Calculations on Ba₇Ga(BO₃)₆ (R-3) with DFT (r2SCAN) yield an elastic modulus c11 of 96.1 GPa, an elastic modulus c12 of 39.9 GPa, an elastic modulus c13 of 57.0 GPa, an elastic modulus c33 of 136 GPa, an elastic modulus c44 of 25.4 GPa and an elastic modulus c14 of -2.9 GPa. Calculations on CrV2Te3 (Cmcm) with r2SCAN+rVV10 yield a calculated energy gap of 0.00 eV. Calculations on La2NI2Cl (C2/m) with r2SCAN+rVV10 yield a hull distance of 89 meV per atom, a cohesive energy per atom of 4.98 eV atom⁻¹, a density ρ of 5.32 g/cc and a ΔE_f with SOC of -2.060 eV atom⁻¹. With r2SCAN + SOC, we obtain for Be₂PN₃ (Cmc2₁) a hole-band spin splitting of 1 meV and a conduction-band spin splitting of 0.00 meV. Experimentally, AuIn2 (Fm-3m) has a density of 10.3 g/cm³. With DFT (r2SCAN), we obtain for blue gold (AuIn₂) a modulus of rigidity (G) of 21.9 GPa, an E of 59.2 GPa, a Poisson coefficient of 0.35, a density ρ of 9.99 g/cc, a bulk modulus of 67.7 GPa and an A^U of 0.12. Calculations on the (10-11) surface of Sr3Te2S (P-3m1) (ending in half a plane of Sr over Te, Sr and S, from the bulk band edges) with r2SCAN+rVV10 yield a VBM depth below vacuum of 4.19 eV. Calculations on SrPbIn₂Ge₈N₁₄ (P-4) with DD-RSH-CAM with spin-orbit coupling yield a calculated energy gap of 3.01 eV. With r2SCAN+rVV10, we obtain for CrB6H16 (P-1) a hull distance of 37 meV per atom, a cohesive energy per atom of 3.48 eV atom⁻¹ and a density ρ of 1.19 g/cc. With DFT (LDA), we obtain for BaAg₄As₂ (R-3m) an E_form of -0.34 eV atom⁻¹. With r2SCAN+rVV10, we obtain for Sr₃Ni₂Cu₂Sb₄ (P-3m1) a CIE 1976 lightness of 67, a CIELAB a* of -2, a CIELAB yellow-blue coordinate b* of -4 and a chroma (C*_ab) of 4. With optPBE-vdW, we obtain for Dy₂CuAu (Fm-3m) a magnetic moment of 2.32 μ_B/atom. With r2SCAN+rVV10 with HSE06 band edges, we obtain for C on the As site in Ca₃In₂As₄ (Pnnm) (site 4g at 0.26 0.57 0, in the growth that favours it most) a defect formation energy ΔH_D,q (q = 0, E_F = E_V) of 3.19 eV and a defect formation energy ΔH_D,q (q = -1, E_F = E_V) of 3.20 eV. Calculations on an ordered CuAlTe₁.₅S₀.₅(110) slab (C2) with r2SCAN+rVV10 yield a surface formation energy of 0.53 J m⁻². Calculations on K₂Tl₃OsO₆ (C2/m) with hybrid DFT (HSE06) yield a calculated energy gap of 0.19 eV. Calculations on MoPdS₄ (P2₁/c) (on the lattice of MoPdSe4) with hybrid DFT (HSE06) yield a calculated energy gap of 0.00 eV. Calculations on RbTeSe (C2) with r2SCAN+rVV10 shifted to the HSE06 gap yield a principal index of refraction at λ = 589 nm with vibration direction 11° from c of 2.52, a refractive index along the b axis at 589 nm of 3.31 and a n(589 nm) at 28° from the a axis of 3.52. With r2SCAN with HSE06 band edges, we obtain for O on the N site in Zn₂VN₃ (Cmc2₁) (site 8b at 0.15 0.18 0.39) (remark: further charges may be stable) an emission bandwidth at 300 K for hole capture by a center of charge 0 of 0.38 eV. With r2SCAN + SOC, we obtain for BaMg₅Si₃ (Cmcm) (remark: The undoped crystal's own electrons and holes change the coefficient by 10 μV/K or more up to 10¹⁹ per cm³ at 300 K, up to 10²⁰ at 600 K and up to 10²⁰ at 900 K, and the second set's often at heavier doping and lower temperature too. Those values, of which some even have their sign reversed, hang on the overlap, and on giving electrons and holes the same relaxation time. r2SCAN can close a real gap. HSE06 gives these bands a gap of 0.07 eV) an intrinsic carrier concentration n_i at T = 300 K of 1.8e+19 per cm³, an intrinsic carrier concentration n_i at T = 600 K of 4.9e+19 per cm³ and an intrinsic carrier concentration n_i at T = 900 K of 9.7e+19 per cm³. Calculations on ScMgPd₄In₂ (R-3m) with DFT (r2SCAN) yield a partial DOS of Sc 3d states at E_F per eV and Sc atom of 0.49, a partial DOS of Pd 4d states at E_F per eV and Pd atom of 0.17, a partial DOS of In 5s states at E_F per eV and In atom of 0.055 and a partial DOS of In 5p states at E_F per eV and In atom of 0.45. With DFT (r2SCAN), we obtain for Sc₂MgRh₄Al (P4/mmm) an average Bader charge of Sc of 1.58 e, an average Bader charge of Mg of 1.57 e, an average Bader charge of Rh of -1.59 e and an average Bader charge of Al of 1.64 e. Calculations on I-42d ZnSnSb2(110) on F-43m CdTe(110) with r2SCAN+rVV10 with dielectric-dependent hybrid r2SCAN band edges (remark: not checked against measurements) yield a valence band offset (ZnSnSb₂ relative to CdTe) of 0.93 eV and a conduction band offset (ZnSnSb₂ relative to CdTe) of -0.36 eV. Calculations on SrAs₂O₆ (P-31m) (at 600 K) with DFT (r2SCAN) yield a lattice thermal conductivity along the a axis within a single 100 nm grain of 6.6 W m⁻¹ K⁻¹, an intragranular κ_lat along the b axis (grain size 100 nm) of 6.6 W m⁻¹ K⁻¹ and a phonon thermal conductivity in the c direction inside one 100 nm grain of 2.4 W m⁻¹ K⁻¹. Calculations on Ba₂Pd₃AgGa₄ (P-4m2) with DFT (r2SCAN) yield an E_form of -0.59 eV atom⁻¹. Calculations on Gd₃BiO₇ (Cmcm) with DFT (r2SCAN) yield a Bi 6p electron count per atom (filled states) of 1.1, an occupied Bi 6p band centre relative to the VBM of -4.47 eV, an O 2p electron count per atom (filled states) of 4.9 and an occupied O 2p band centre relative to the VBM of -2.14 eV.